Calculated properties

monoclinic Ge2Sb2Te2Se3 (C2/m) by vdW-DF3-opt2 -> net magnetic moment per formula unit 0.00 μB
cubic TlSbO3 (Fd-3m) by DFT-r2SCAN -> magnetic moment per formula unit 0.00 μB
triclinic YBiIrO5 (P-1) by HSE06+D3 -> magnetic moment per formula unit 0.00 μB
orthorhombic La5PtSb2 (Pbam) by r2SCAN+rVV10 -> net magnetic moment 0.00 μB/formula unit
cubic BaSrCrSnO6 (F-43m) by GAM -> magnetic moment 2.0 μB/formula unit
cubic tin tungstate by r2SCAN+U -> magnetic moment 0.00 μB/formula unit
cubic FeCoNi2 (F-43m) by DFT-PBE -> net moment 5.63 μB/formula unit
Ba2LaAs2Cl (Pmmn) by DFT-HSE06 -> net magnetic moment per formula unit 0.00 μB
TlMn2F6 (I-4m2) by r2SCAN+U -> net moment 9.0 μB per formula unit
rock-salt lanthanum monoxide by r2SCAN+rVV10 -> magnetic moment per formula unit 0.00 μB
orthorhombic Hf3B4 (Immm) by DFT-r2SCAN -> magnetic moment 0.00 μB/formula unit
rhombohedral Ba3Sr6Pt (R-3m) by DFT-r2SCAN -> magnetic moment per formula unit 1.37 μB
tetragonal Au3Ni5 (I-4m2) by TM (remark: another spin order may be lower) -> net magnetic moment 2.52 μB/formula unit
monoclinic NaMoO3F (C2/m) by DFT-HSE06 -> total magnetic moment per formula unit 0.00 μB
cubic Ta3Sb (Pm-3n) by DFT-r2SCAN -> total magnetic moment 0.00 μB per formula unit
tetragonal Zr2Co5AlB2 (P4/mbm) by DFT-r2SCAN -> net magnetic moment 1.62 μB per formula unit
rhombohedral GaAlCr2O6 (R3) by DFT-HSE06 -> total magnetic moment 6.0 μB per formula unit
trigonal LaCuTeSe (P3m1) by DFT-r2SCAN -> magnetic moment per formula unit 0.00 μB
triclinic Ca4HfN4 (P-1) by DFT-HSE06 -> total spin moment per formula unit 0.00 μB
orthorhombic TlRa2LaCu2O7 (Pmm2) by DFT-r2SCAN -> net moment 0.00 μB/formula unit
CrAs2S4 (P-1) by DFT (LDA) -> total magnetic moment 0.00 μB per formula unit
monoclinic barium diselenide (BaSe2) (C2/c) by r2SCAN+rVV10 -> net moment 0.00 μB per formula unit
orthorhombic Sc3FeSi2 (Pnma) by DFT-PBE -> total spin moment 0.00 μB/formula unit
cubic La32N31S (Pm-3m) by DFT-r2SCAN -> net magnetic moment 0.00 μB/formula unit